DFT results

At the PET-MAD-S 1.6+D3(BJ) (machine-learned potential) level, a free-standing 2D crystal of rhombohedral BiSbSeTe₂ in R3m (3 layers) shows an energy of cleavage of 0.4 J m⁻².